Q: What does optB86b-vdW give for CuLi (space group R-3m)?
A: The unit cell volume (hexagonal axes) is 75.42 Å³, the number of formula units Z is 3 and the volume per atom is 12.57 Å³.

Q: What does WC give for ZnHg2Se2Te (space group Immm)?
A: The unit cell volume is 274.9 Å³, the number of formula units Z is 2 and the volume per atom is 22.91 Å³.